* ZnMg4Se2Te3 (space group I-4m2): r²SCAN lowest zone-center optical phonon frequency (negative if imaginary) 40.69 cm⁻¹
* hexagonal RbZnP (space group P-6m2): PET-MAD-S 1.6 (machine-learned potential) lowest zone-center optical phonon frequency (negative if imaginary) 83.47 cm⁻¹